Simulation summary

EAM (force field) run on CoPd3Ni3 [R3m] finished: cell volume V (hexagonal axes, 21 atoms) = 271.2 Å³
SevenNet-0+D3(BJ) (machine-learned potential) run on tetragonal LuYAl2O6 [I-42m, No. 121] finished: cell volume V = 199.1 Å³, number of atoms in the cell = 20
DFT-PBE run on hexagonal ReFeAs [P-62m, No. 189] finished: unit cell volume (Z = 3) = 118.7 Å³
rev-vdW-DF2 run on hexagonal Ti3RuAl3Sn2 [P-62m, No. 189] finished: unit cell volume = 160.5 Å³, number of atoms in the cell = 9
DFT-PBEsol run on cubic ReNi7 [Fm-3m, No. 225] finished: unit cell volume (32 atoms) = 348.8 Å³, volume per atom = 10.90 Å³
DFT-PBEsol run on trigonal ScGa2Al3N6 [P3m1, No. 156] finished: cell volume V = 136.5 Å³, number of atoms in the cell = 12
DFT-r2SCAN run on hexagonal SrZnOTe [P63mc, No. 186] finished: cell volume = 188.4 Å³, number of atoms in the cell = 8
rMS-RPBEl run on hexagonal SrPtO3 [P6322, No. 182] finished: cell volume V = 160.4 Å³, number of formula units Z = 2, volume per atom = 16.04 Å³
DFT-r2SCAN run on LiLa2Mg3 [R-3m] finished: volume of the unit cell (hexagonal axes, Z = 3) = 501.7 Å³
DFT-r2SCAN run on B1 MnO (remark: not the ground state) finished: volume of the unit cell (8 atoms) = 88.03 Å³
HSE06+D3 run on hexagonal CdBr2 [P63mc, No. 186] finished: unit cell volume (Z = 2) = 179.8 Å³
GFN1-xTB (tight binding) run on zinc-blende InP [F-43m] finished: conventional cell volume = 213.3 Å³, number of atoms in the cell = 8, volume per atom = 26.66 Å³